We ran HSE06 hybrid DFT on monoclinic Ti5In (P2/m) and found that its cell volume (Z = 1) is 106.5 Å³.
When Mn2RuPt (Fm-3m) is calculated with DFT (PBE), the cell volume (16 atoms) is 225.9 Å³.
We ran HSE06 hybrid DFT on GaSiO3 (P1) and found that its cell volume (Z = 2) is 136.4 Å³.
We ran r2SCAN meta-GGA on rhombohedral Rb3Ag3As2 (R-3m) and found that its cell volume (hexagonal axes, Z = 3) is 723.3 Å³ and its volume per atom is 30.14 Å³.
We ran PET-OMat-S (machine-learned potential) on Pb2BiTaO6 (Pmm2) and found that its cell volume is 176.3 Å³ and its number of formula units Z is 1.
When Sn (P63/mmc) is calculated with GFN1-xTB (tight binding), the cell volume is 275.8 Å³, the number of atoms in the cell is 8 and the volume per atom is 34.47 Å³.
We ran r2SCAN+U+rVV10 on FeSn2(BO3)2 (C2/m) and found that its cell volume is 282.0 Å³ and its number of atoms in the cell is 22.
When trigonal CdMn3SeS3 (P3m1) is calculated with r2SCAN meta-GGA, the cell volume (16 atoms) is 371.4 Å³.
When hexagonal VN (vanadium nitride) (P63mc) is calculated with DFT (PBE), the cell volume is 42.95 Å³ and the number of atoms in the cell is 4.
We ran DFT (PBEsol) on half-Heusler TiCoAs and found that its cell volume is 170.3 Å³ and its number of atoms in the cell is 12.
We ran DFT (PBEsol) on tetragonal HfTe4 (P4/mcc) and found that its cell volume is 300.2 Å³ and its number of atoms in the cell is 10.
We ran DFT (PBEsol) on monoclinic Lu2Sc2HfN4 (Cm) and found that its cell volume (18 atoms) is 240.9 Å³ and its volume per atom is 13.38 Å³.
When BaSr2V2O8 (R3m) is calculated with revTPSS, the cell volume (hexagonal axes, Z = 3) is 580.3 Å³.
When Zn6S5Se (C222) is calculated with AM05, the cell volume (Z = 2) is 485.5 Å³.
We ran DFT (PBEsol) on geikielite (MgTiO3) (R-3) and found that its cell volume (hexagonal axes, 30 atoms) is 306.5 Å³ and its volume per atom is 10.22 Å³.
We ran MACE-MPA-0 (machine-learned potential) on rhombohedral MnGeO3 (manganese metagermanate) (R3c) and found that its cell volume (hexagonal axes, 30 atoms) is 317.4 Å³.